First-principles data

Al5CuNbTi (space group P4/mmm, #123) was studied in PET-OMat-S (machine-learned potential), where its volume of the conventional unit cell equals 125.7 Å³ and its number of formula units Z equals 1.
TiNbCoSi2 (space group I-4m2) was studied in GGA-PBEsol, where its cell volume (Z = 2) equals 148.9 Å³.
Within PET-OMat-S (machine-learned potential), TaNiO4 (space group I-4m2, #119) (remark: doubtful: it relaxed to a cell whose proportions differ from the given one's by over 8%) is found to have a cell volume of 148.2 Å³ and a number of atoms in the cell of 12.
Ni8GeSi7 (space group Pm, #6) was studied in r²SCAN, where its cell volume (16 atoms) equals 193.1 Å³.
tetragonal TlSe (space group I4/mcm) was studied in MACE-MPA-0 (machine-learned potential), where its unit-cell volume (16 atoms) equals 497.4 Å³.
BAs (space group Fm-3m) was studied in PET-OMat-S (machine-learned potential), where its unit cell volume equals 97.66 Å³ and its number of formula units Z equals 4.
CrCsF3 (space group C2/c, #15) was studied in r²SCAN+U+rVV10, where its unit-cell volume equals 371.2 Å³ and its number of atoms in the cell equals 20.
Mo3Ti4 (space group C2/m, #12) was studied in GGA-PBEsol, where its unit-cell volume (14 atoms) equals 218.7 Å³ and its volume per atom equals 15.62 Å³.